According to r2SCAN, BaCaMg$_{2}$Rh (No. 123) has a Drude plasma frequency of 3.50 eV, a v$_{F}$,rms of 4.98 ×10⁵ m/s, a product of resistivity and mean free path of 20.9 ×10⁻¹⁶ Ω m², a plasma frequency along the direction where it is lowest of 3.48 eV, a highest plasma frequency ω$_{p}$ in any direction of 3.54 eV and a best-axis ρλ of 19.3 ×10⁻¹⁶ Ω m².
According to r2SCAN+rVV10, monoclinic LaNbO$_{4}$(010) on an orthorhombic HfGeTe$_{4}$(010) substrate has a separation work of 0.27 J/m2, a shortest interatomic distance across the interface of 3.16 Å and a potential step due to the interface dipole of 0.25 eV.
According to r2SCAN, AcCu$_{2}$Al$_{3}$ (No. 191) has a cell volume per atom of 18.5 Å3/atom.
According to r2SCAN+rVV10, CoPt3O8 (R-3m) has a shear modulus of 52.2 GPa, a Young's modulus (Y) of 131 GPa, a Poisson coefficient of 0.26, a ρ of 9.42 g/cm³, an inverse volume compressibility of 53.9 GPa and a universal elastic anisotropy index of 9.6.
At the r2SCAN+U level, a random solid solution of Sr₆YMn₀.₂₅Sc₀.₇₅(BO₃)₆ (No. 2) shows an average sphere-integrated spin moment magnitude per Mn atom of 3.41 μB.
According to PBEsol, a thin film exposing the (110) face of Ta$_{3}$Cr (about 9 Å thick) has a cell parameter a of 4.452 Å, a lattice parameter b of 6.476 Å, an average nearest-neighbor distance of 2.605 Å and a vertical height h between the lowest and highest atoms of 6.547 Å.
At the r2SCAN+rVV10 level, CsV$_{3}$O$_{8}$ (cesium trivanadate) (No. 11) shows a shear modulus of 21 GPa and a Young's modulus (Y) of 53 GPa.
At the r2SCAN level, Zr$_{2}$CuAl$_{3}$ (No. 166) shows a g(E$_{F}$) of 0.52 per eV per atom.
At the r2SCAN level, LaIrAl$_{5}$ (No. 123) shows a closest Ir–Al contact distance of 2.55 Å and a closest La–Al contact distance of 3.09 Å.
According to r2SCAN, Mg$_{3}$MnO$_{4}$ (No. 47) (+1.6% biaxial strain in the (010) plane, other dimensions held) has a maximum site-projected spin moment of 4.303 μB, an orbital magnetic moment μ$_{L}$ of the most magnetic species of 0.002 μB, a strain-induced change in total energy of 5.677 meV per atom and an average in-plane normal stress (+ tensile, − compressive) of 5.595 GPa.
At the r2SCAN level, ZnIn$_{2}$Ga$_{6}$ (No. 10) shows a cell volume per atom of 19.6 Å3/atom.
According to r2SCAN, NaTlO$_{2}$ (No. 160) has a calculated band gap E$_{g}$ of 0.97 eV.